DFT results

HSE06 run on LiAlSb in P-3m1 finished: calculated bandgap = 0.49 eV
DD-r2SCANH with spin-orbit coupling run on CsSb2F7 in Fmm2 finished: calculated bandgap = 6.96 eV
PBE0@PBE run on BaSr₂Al₃Si₃H₃ in R3 finished: calculated bandgap = 1.65 eV
r²SCAN run on PrRuGe in P4/nmm (remark: 4f levels left out) finished: calculated bandgap = 0.00 eV
WC+SOC run on fcc metallic rhodium finished: calculated bandgap = 0.00 eV; vs lab value: band gap = 0 eV (a metal, no gap)
HSE06 run on LuPdSb in F4̄3m, on the lattice of LuNiSb finished: calculated bandgap = 0.47 eV
PBEsol run on α-elemental tin in Fd3̄m, +3% biaxial strain in the (001) plane finished: calculated bandgap = 0.00 eV; vs lab value: unstrained Sn (α, Fd-3m): band gap = 0.0 eV (0 K)
PBE0 run on aluminium niobate in Pbcn, (010) face, 5.6 Å film finished: calculated bandgap = 6.24 eV
HSE06 run on lanthanum tantalum oxynitride in Pmc2₁ finished: calculated bandgap = 2.01 eV; vs lab value: LaTaON2 (perovskite): optical gap = 2.0 eV (powder, 298 K, diffuse reflectance onset)
HSE06 run on Mg₂C₂AsN₃ in C2 finished: calculated bandgap = 2.78 eV
HSE06@PBE run on MgZnO₂ in P4/mmm, +4.5% shear strain between [001] and [100] finished: calculated bandgap = 3.47 eV; vs lab value: Mg0.5Zn0.5O (alloy): band gap = 4.5 eV (film)
r2SCAN+U run on CaMn₄O₈ in P1̄ finished: calculated bandgap = 1.37 eV
r²SCAN run on ZrNi₄Al₈ in R3̄m finished: calculated bandgap = 0.00 eV
r²SCAN run on Er₃Au in Pnma (remark: 4f levels left out) finished: calculated bandgap = 0.00 eV
r²SCAN run on Cs₂BrClF₂ in Cmcm finished: calculated bandgap = 3.23 eV
PBE run on Si₄Ge₃C in P4̄3m, -3% biaxial strain in the (001) plane finished: calculated bandgap = 0.00 eV